SnCo2Hf2 (P4/mbm) was studied in r²SCAN, where its Hf 5d partial density of states at the Fermi level per eV per Hf atom equals 0.25, its Co 3d partial density of states at the Fermi level per eV per Co atom equals 0.20, its Sn 5s partial density of states at the Fermi level per eV per Sn atom equals 0.012 and its Sn 5p partial density of states at the Fermi level per eV per Sn atom equals 0.099.